First-principles data

Ag₆O₆Te in R-3
functional: DFT-r2SCAN
modulus of rigidity (G): 16.3 GPa
Young's modulus: 45.3 GPa
negative ratio of transverse to axial strain: 0.39
mass density: 7.78 g cm⁻³
bulk modulus: 67.1 GPa
universal elastic anisotropy index: 4.9

AsPRh₃ in I2₁2₁2₁
functional: PET-OMat-S (machine-learned potential)
lowest optical-branch frequency at the BZ center (negative for an imaginary mode): -55.49 cm-1

C10H9CdNO8 in P-1
functional: r²SCAN+rVV10
average Bader volume of N: 11.1 Å3
average Bader volume of H: 4.6 Å3
average Bader volume of Cd: 15.5 Å3
average Bader volume of C: 7.9 Å3
average Bader volume of O: 16.4 Å3

YCu2As2O4Se2 in C2/m
functional: DFT-r2SCAN
average Bader volume of Y: 12.2 Å3
average Bader volume of Cu: 13.2 Å3
average Bader volume of As: 16.8 Å3
average Bader volume of O: 14.0 Å3
average Bader volume of Se: 26.6 Å3